Simulation summary

Calculations on F6InKPb (Imma) with r²SCAN yield a conduction-band effective mass of 1.10 m_e. Calculations on SrLa2SnO6 (R3) (+2% biaxial strain in the (0001) plane) with r²SCAN yield a conduction-band effective mass of 0.56 m_e. With PBEsol, we obtain for orthorhombic barium silicide (Pnma) (-0.75% isotropic strain within the (010) plane) a conduction-band effective mass of 0.33 m_e. With r²SCAN, we obtain for MgO7P2Sn (P-1) a conduction-band effective mass of 2.30 m_e. Calculations on 2H-zinc monoselenide (uniaxial strain ε = -2.25% along [1-100]) with r²SCAN yield a conduction-band effective mass of 0.13 m_e. As measured, unstrained ZnSe (cubic, F-43m) has an electron mass of 0.16 m_e. Calculations on Ag2CO3 (P21/m) with PBEsol (remark: doubtful: it relaxed to a cell whose proportions differ from the given one's by over 8%) yield a conduction-band effective mass of 0.78 m_e. Calculations on Ag2Bi3LiS6 (C2/m) with r²SCAN yield a conduction-band effective mass of 0.28 m_e. With r²SCAN+rVV10, we obtain for AgCdCl4 (P21/c) a conduction-band effective mass of 11.00 m_e. With PBEsol, we obtain for AlInMgO6Si (R3) a conduction-band effective mass of 0.35 m_e. With optB88-vdW, we obtain for Mg2Sn3S3Se2 (R-3m) (remark: doubtful: the gap is so narrow that the bands may be inverted) a conduction-band effective mass of 0.31 m_e. With HLE16, we obtain for KAlO2 (Pbca) (+0.8% biaxial strain in the (001) plane) a conduction-band effective mass of 0.53 m_e. Calculations on C22H12Te4 (P-1) with SG4 (remark: doubtful) yield a conduction-band effective mass of 2.73 m_e. Calculations on AgBaLaO3 (P21/m) with r²SCAN yield a conduction-band effective mass of 1.20 m_e. Calculations on OSb2Sr2Zn2 (P63/mmc) with AM05+U yield a conduction-band effective mass of 0.25 m_e. Calculations on AlGa4P6Tl (P3m1) with PBEsol (remark: doubtful) yield a conduction-band effective mass of 0.26 m_e. With r²SCAN+rVV10, we obtain for RbInOSe (Pmc21) a conduction-band effective mass of 0.30 m_e. With r²SCAN, we obtain for CsH6IrSr (P312) a conduction-band effective mass of 0.67 m_e. Calculations on C4H3P3 (Pc) with HSE06+D3 (remark: doubtful) yield a conduction-band effective mass of 0.98 m_e. With HLE17, we obtain for Pb2SSnSrTe3 (Pm) (uniaxial strain ε = +1% along [100]) a conduction-band effective mass of 0.37 m_e. With r²SCAN+rVV10, we obtain for ordered In0.5Ga0.5S (P21/m) a conduction-band effective mass of 0.36 m_e. Calculations on TcCl3 (C2/m) with r²SCAN+rVV10 yield a conduction-band effective mass of 2.70 m_e. Calculations on tetragonal lanthanum oxide fluoride with r²SCAN yield a conduction-band effective mass of 3.30 m_e. With r²SCAN, we obtain for CrK3Rh2Se6 (C2/m) a conduction-band effective mass of 0.58 m_e. With r²SCAN+D4+SOC, we obtain for C10H6Te2 (P-1) a conduction-band effective mass of 1.86 m_e. With r²SCAN+rVV10, we obtain for Br6K2S (Fm-3m) a conduction-band effective mass of 0.32 m_e. Calculations on BKO3Sr (P63/mmc) with r²SCAN yield a conduction-band effective mass of 0.53 m_e. Calculations on ZnVP2O7 (P-1) with r²SCAN+U yield a conduction-band effective mass of 0.57 m_e. With r²SCAN+U+rVV10, we obtain for Cr2O2ClF (Pmm2) a conduction-band effective mass of 2.10 m_e. With r²SCAN, we obtain for N4PmSmTb2 (P2/m) a conduction-band effective mass of 0.16 m_e. With r²SCAN, we obtain for As2GdLi3 (P-3m1) a conduction-band effective mass of 0.38 m_e. With r²SCAN, we obtain for ordered ZnTe0.5Se0.5 (P-4m2) a conduction-band effective mass of 0.12 m_e. Calculations on Bi3Cr4O12Y (Pm) with r²SCAN+U yield a conduction-band effective mass of 1.30 m_e.